r2SCAN run on cubic Ca3Ni4Cu4 intermetallic (space group I-43m, No. 217) finished: Ca 3d partial density of states at the Fermi level per eV per Ca atom = 0.088, Ni 3d partial density of states at the Fermi level per eV per Ni atom = 0.23, Cu 3d partial density of states at the Fermi level per eV per Cu atom = 0.045
r2SCAN run on rhombohedral nickel palladium antimonide (NiPd3Sb8) (space group R-3, No. 148) finished: Ni 3d partial density of states at the Fermi level per eV per Ni atom = 0.25, Pd 4d partial density of states at the Fermi level per eV per Pd atom = 0.11, Sb 5s partial density of states at the Fermi level per eV per Sb atom = 0.033, Sb 5p partial density of states at the Fermi level per eV per Sb atom = 0.31
r2SCAN run on tetragonal Mg9InAl2 intermetallic (space group P4/mmm, No. 123) finished: In 5s partial density of states at the Fermi level per eV per In atom = 0.066, In 5p partial density of states at the Fermi level per eV per In atom = 0.68, Al 3p partial density of states at the Fermi level per eV per Al atom = 0.69
r2SCAN+rVV10 run on monoclinic thallium barium neptunium telluride (Tl3Ba2NpTe6) (space group C2/m, No. 12) finished: Te 5p partial density of states at the Fermi level per eV per Te atom = 0.60
r2SCAN run on rhombohedral scandium zirconium boride (ScZrB24) (space group R-3m, No. 166) finished: Sc 3d partial density of states at the Fermi level per eV per Sc atom = 0.34, Zr 4d partial density of states at the Fermi level per eV per Zr atom = 0.35, B 2p partial density of states at the Fermi level per eV per B atom = 0.064
r2SCAN run on tetragonal TiCoPd2 intermetallic (space group P4/mmm, No. 123) finished: Ti 3d partial density of states at the Fermi level per eV per Ti atom = 0.38, Co 3d partial density of states at the Fermi level per eV per Co atom = 0.91, Pd 4d partial density of states at the Fermi level per eV per Pd atom = 0.19
r2SCAN run on Ba4Au9In13 (space group P-6m2) finished: Ba 5d partial density of states at the Fermi level per eV per Ba atom = 0.50, Au 5d partial density of states at the Fermi level per eV per Au atom = 0.087, In 5s partial density of states at the Fermi level per eV per In atom = 0.078, In 5p partial density of states at the Fermi level per eV per In atom = 0.44
r2SCAN run on orthorhombic SrPt2In4 intermetallic (space group Pnma, No. 62) finished: Sr 4d partial density of states at the Fermi level per eV per Sr atom = 0.43, Pt 5d partial density of states at the Fermi level per eV per Pt atom = 0.22, In 5s partial density of states at the Fermi level per eV per In atom = 0.073, In 5p partial density of states at the Fermi level per eV per In atom = 0.37